Computed values

ordered Mg$_{0.5}$Cd$_{0.5}$S$_{2}$C$_{2}$N$_{2}$ (P2$_{1}$, monoclinic) was studied in DFT-r2SCAN, where its energy above competing phases equals 281 meV/atom.
Ta$_{2}$BaO$_{6}$ (P$\bar{3}$1m, trigonal) was studied in DFT-r2SCAN, where its energy above competing phases equals 16 meV/atom.
Within DFT-r2SCAN, PbSrCs$_{2}$F$_{6}$ (Pc, monoclinic) is found to have an energy above competing phases of 11 meV/atom.
B2 ZnAu was studied in DFT-r2SCAN, where its energy above competing phases equals 11 meV/atom.
NbBa$_{2}$KS$_{4}$F$_{2}$ (P$\bar{1}$, triclinic) was studied in r2SCAN+rVV10, where its energy above competing phases equals 66 meV/atom.
Within r2SCAN+rVV10, BiNa$_{6}$H$_{2}$Br (Fm$\bar{3}$m, cubic) is found to have an energy above competing phases of 30 meV/atom.
Within DFT-r2SCAN, K$_{5}$IO$_{6}$ (Cm, monoclinic) is found to have an energy above competing phases of -102 meV/atom.
α-Li$_{3}$BO$_{3}$ was studied in r2SCAN+rVV10, where its energy above competing phases equals -74 meV/atom.
Pb$_{3}$PF$_{11}$ (P1, triclinic) was studied in r2SCAN+rVV10, where its energy above competing phases equals 0 meV/atom.
brownmillerite Al$_{2}$Ca$_{2}$O$_{5}$ was studied in DFT-r2SCAN, where its energy above competing phases equals -2 meV/atom.
Within r2SCAN+rVV10, Cd(NO$_{3}$)Br (P2$_{1}$) is found to have an energy above competing phases of 39 meV/atom.
Within r2SCAN+rVV10, Li3InTe2I2 (R-3m) is found to have an energy above competing phases of 44 meV/atom.
FeAgLiF$_{6}$ (C2, monoclinic) was studied in r2SCAN+U, where its energy above competing phases equals 81 meV/atom.
Within DFT-r2SCAN, TlAgF6 (P-1) is found to have an energy above competing phases of 38 meV/atom.
Within DFT-r2SCAN, InIr$_{3}$NpY (P$\bar{3}$m1, trigonal) is found to have an energy above competing phases of 70 meV/atom and a states at Fermi level of 0.54 per eV per atom.
HfKSeS (P2$_{1}$/m, monoclinic) was studied in r2SCAN+rVV10, where its energy above competing phases equals 45 meV/atom and its states at Fermi level equals 0.35 per eV per atom.
Sn$_{3}$Cu$_{10}$Pd$_{5}$ (I4mm, tetragonal) was studied in DFT-r2SCAN, where its energy above competing phases equals 89 meV/atom and its states at Fermi level equals 0.34 per eV per atom.
Li7ONTe (Ima2) was studied in DFT-r2SCAN, where its energy above competing phases equals 66 meV/atom and its cohesive energy equals 3.17 eV/atom.
Within DFT-r2SCAN, AlSi$_{38}$BC$_{38}$N$_{2}$ (Pm, monoclinic) is found to have an energy above competing phases of 33 meV/atom.
Within DFT-r2SCAN, RhAl$_{2}$GaO$_{6}$ (R$\bar{3}$, rhombohedral) is found to have an energy above competing phases of 41 meV/atom.
Within r2SCAN+rVV10, BiCsSb (C2/m, monoclinic) is found to have an energy above competing phases of 14 meV/atom.
ZnAc$_{2}$GeO$_{6}$ (Fm$\bar{3}$m, cubic) was studied in DFT-r2SCAN, where its energy above competing phases equals 14 meV/atom.
Within r2SCAN+U, Pb2ZrVO6 (I4mm) is found to have an energy above competing phases of 43 meV/atom.
Within r2SCAN+rVV10, ZnSe7 (C2) is found to have an energy above competing phases of 68 meV/atom.
Within r2SCAN+rVV10, LiSiHF$_{6}$ (C2/c, monoclinic) is found to have an energy above competing phases of 39 meV/atom.
Within r2SCAN+rVV10, BiCaBr$_{2}$ (R$\bar{3}$m, rhombohedral) is found to have an energy above competing phases of 32 meV/atom.
LiGdSiS4 (I-4) was studied in DFT-r2SCAN, where its energy above competing phases equals 52 meV/atom.
TiSrCl$_{6}$ (P1, triclinic) was studied in r2SCAN+rVV10, where its energy above competing phases equals 40 meV/atom.
MgAl2GeO6 (R3) was studied in DFT-r2SCAN, where its energy above competing phases equals 29 meV/atom.
CuKTe$_{2}$ (P4/nmm, tetragonal) was studied in r2SCAN+rVV10, where its energy above competing phases equals 12 meV/atom.
BaCO$_{3}$ (R3m, rhombohedral) was studied in DFT-r2SCAN, where its energy above competing phases equals 21 meV/atom.
YTeI (C2/m) was studied in r2SCAN+D4, where its energy above competing phases equals 28 meV/atom.